Calculated properties

Sc4CuZn2Al in R-3m / r2SCAN / EFG asymmetry parameter η at the Al site: 0.00 / magnitude of C_Q(Al): 1.48 MHz / Al NQR frequency ν_NQR (highest line): 0.444 MHz
WFe4Pt5 in No. 123 / r2SCAN / EFG asymmetry parameter η at the W site: 0.00
TaCu3Po4 in No. 215 / r²SCAN+rVV10 / EFG asymmetry parameter η at the Po site: 0.00
Ni2PtSi in Fmmm / r2SCAN / EFG asymmetry parameter η at the Si site: 0.94
Hg3HfTe2F6 in No. 164 / r²SCAN+rVV10 / EFG asymmetry parameter η at the Hf site: 0.00 / EFG V_zz (Te): -19.6 ×10²¹ V/m² / EFG asymmetry parameter η at the Te site: 0.00
Ga4BiAs3 in No. 215 / r²SCAN+rVV10 / EFG asymmetry parameter η at the As site: 0.00 / magnitude of C_Q(As): 24.8 MHz / As NQR frequency ν_NQR (highest line): 12.4 MHz
InCr2Te4 in No. 227 / r²SCAN+rVV10 / EFG asymmetry parameter η at the Te site: 0.00
NiMn2Te4 in Fd-3m / r2SCAN / EFG asymmetry parameter η at the Te site: 0.00
Ti5PdPt4 in No. 123 / r2SCAN / EFG asymmetry parameter η at the Pd site: 0.00
SrPd4Ge12 in No. 204 / r2SCAN / EFG asymmetry parameter η at the Ge site: 0.58 / magnitude of C_Q(Ge): 24.1 MHz / Ge NQR frequency ν_NQR (highest line): 3.91 MHz
In3AlP4 in P-43m / r2SCAN / EFG asymmetry parameter η at the P site: 0.00
spinel CdIn2O4 in Fd-3m / r2SCAN / EFG asymmetry parameter η at the O site: 0.00 / magnitude of C_Q(O): 0.879 MHz / O NQR frequency ν_NQR (highest line): 0.264 MHz
SrCu3Pd4O12 in No. 204 / r²SCAN+U / EFG asymmetry parameter η at the O site: 0.69 / magnitude of C_Q(O): 9.95 MHz / O NQR frequency ν_NQR (highest line): 2.77 MHz
ordered Ba0.25Sr0.25Ca0.5 in No. 8 / r2SCAN / EFG asymmetry parameter η at the Ba site: 0.86 / EFG asymmetry parameter η at the Sr site: 0.70
MgZrCl6 in No. 163 / r²SCAN+rVV10 / EFG asymmetry parameter η at the Cl site: 0.70 / magnitude of C_Q(Cl): 10.1 MHz / Cl NQR frequency ν_NQR (highest line): 5.44 MHz
MoPd5Au4 in No. 123 / r2SCAN / EFG asymmetry parameter η at the Mo site: 0.00 / Mo NQR frequency ν_NQR (highest line): 0.316 MHz